Simulation summary

CsKHgS2 (Cmme) by r²SCAN+rVV10 => calculated minimum direct energy gap 2.55 eV, calculated band gap in the presence of spin-orbit coupling 2.53 eV
BiMn2O5 (Pbam) by r²SCAN+U shifted to the HSE06 gap => refractive index extrapolated to infinite wavelength 2.53, clamped-ion dielectric permittivity ε(∞) 6.39, RI at 589 nm 2.73, double refraction at long wavelengths 0.154, optical anisotropy Δn (589 nm) 0.189, threshold energy for direct absorption of 1 per micrometer 2.73 eV
Nb(110) [Im-3m]/Ag2GeO3(011) [P212121] interface by r²SCAN+rVV10 with HSE06 band edges (remark: this method failed a lab check: a barrier's change between two metals on one substrate) => Schottky barrier height for electrons 0.0199 eV, Schottky barrier height for holes 1.22 eV
PtNi4Al5 (P4/mmm, #123) by OFR2 => volume per atom 12.2 Å3/atom
RbAuSe2O8 (P-1, #2) by DFT-PBEsol => ε∞ (isotropic average) 3.324, directionally averaged long-wavelength refractive index 1.823
Cs2EuCl4 (I4/mmm, #139) by r²SCAN+rVV10 => E_form -2.53 eV/atom
La3ScGa2 (Ibam) by DFT (r2SCAN) => magnetic moment per atom 0.36 μB per atom
thorium diarsenide (Pnma, #62), electron transport by r²SCAN + SOC (remark: The undoped crystal's own electrons and holes change the coefficient by 10 μV/K or more up to 10²⁰ per cm³ at 300 K, up to 10²⁰ at 600 K and up to 10²⁰ at 900 K, and the second set's often at heavier doping and lower temperature too. Those values, of which some even have their sign reversed, hang on the overlap, and on giving electrons and holes the same relaxation time. r2SCAN can close a real gap. HSE06 gives these bands no gap) => Seebeck coefficient α for a doping density of 1e+18/cm³ at 900 K 25 μV/K, Seebeck coefficient α for a doping density of 1e+19/cm³ at 900 K 23 μV/K, Seebeck coefficient α for a doping density of 1e+20/cm³ at 900 K -4 μV/K, Seebeck coefficient α for a doping density of 1e+21/cm³ at 900 K -72 μV/K